Computed values

When Ca4CuZn3 [Pmm2] is calculated with r²SCAN, the electron occupation of the 3d subshell per copper atom is 9.9, the copper 3d band centre (filled states only, Fermi level at zero) is -3.04 eV, the electron occupation of the 3d subshell per zinc atom is 10 and the zinc 3d band centre (filled states only, Fermi level at zero) is -7.38 eV.
We ran r²SCAN on VAgO2F2 [P21/m] and found that its incompressibility K is 49.5 GPa.
When CrSc3O6 [R-3] is calculated with r2SCAN+rVV10 (remark: with HSE06's ε∞), the ω_max(Γ) with LO-TO splitting is 763 cm^-1.
When PdRhMg6 [I4/mmm] is calculated with r²SCAN, the mean atomic volume is 19 Å3/atom.
When SnIrNi4 [C2/m] is calculated with r²SCAN, the Ni 3d partial density of states at the Fermi level per eV per Ni atom is 0.73, the Ir 5d partial density of states at the Fermi level per eV per Ir atom is 1.07, the Sn 5s partial density of states at the Fermi level per eV per Sn atom is 0.054 and the Sn 5p partial density of states at the Fermi level per eV per Sn atom is 0.18.
When Zr2CoCuGe2 [P3m1] is calculated with r²SCAN, the electronic density of states at the Fermi level N(EF) is 0.11 per eV per atom.
We ran r²SCAN on SrLaAg2Ge2 [P-3m1] and found that its E_f is -0.6 eV per atom.
When GaCd2AgO4 [Fmm2] is calculated with MACE-MPA-0 (machine-learned potential), the mean atomic volume is 16 Å3/atom.
We ran r2SCAN with HSE06 band edges on GaRe deposited on a-ZrO2 (remark: a learned potential made the glass; doubtful) and found that its barrier height ΦBp is 3.973 eV.
In the lab, undoped TiO2 (rutile, P42/mnm) shows a band gap of 3.0 eV (bulk). When Sn substituting for Ti in rutile TiO2 [P42/mnm] (1 in 8) is calculated with r2SCAN50, the calculated max. energy gap near EF is 7.090 eV and the calculated energy of the lowest unoccupied state relative to the highest occupied state is 7.090 eV.
We ran r2SCAN+rVV10 on the ZnCdSb4 (104) surface [P41] (remark: may be polar) and found that its surface energy per unit area is 0.5 J m⁻².
When FeCuAgO4 [C2/m] is calculated with r2SCAN+U, the DOS effective mass md* of the conduction band is 7.7 mₑ, the effective density of states in the conduction band at 300 K is 5.3e+20 cm⁻³, the energy separation to the next conduction band of the same spin is 0.00 eV, the effective mass of holes is 1.2 mₑ, the mh* (DOS) is 1.6 mₑ and the NV (300 K) is 4.9e+19 cm⁻³.
We ran HSE06 on AuPtTeO6 [C2/c] and found that its calculated direct band gap is 1.75 eV and its calculated SOC-corrected band gap is 1.74 eV.
When Pa2MgCeO8 [I-4m2] is calculated with r²SCAN, the first-neighbor distance r(Pa–O) is 2.28 angstrom, the first-neighbor distance r(Mg–O) is 2.32 angstrom and the first-neighbor distance r(Ce–O) is 2.33 angstrom.
When Ga3P2As [Imm2] is calculated with PET-OMAD-S (machine-learned potential) (remark: without LO-TO splitting), the maximum zone-center phonon frequency (no LO-TO splitting) is 363 cm^-1.
When CuPd2Ni [P4/mmm] is calculated with r²SCAN, the absolute value of eQV_zz/h at the palladium nucleus is 33.9 MHz, the highest NQR transition frequency for Pd is 10.0 MHz, the Vzz(Cu) is -0.82 ×10²¹ V/m², the asymmetry parameter η of the Cu EFG tensor is 0.00, the absolute value of eQV_zz/h at the copper nucleus is 4.34 MHz and the highest NQR transition frequency for Cu is 2.17 MHz.